[r2SCAN] CdZn₂O₃ in Cc, monoclinic: hole Fröhlich polaron binding energy = 97 meV, binding energy Eb of the Frohlich electron polaron = 28 meV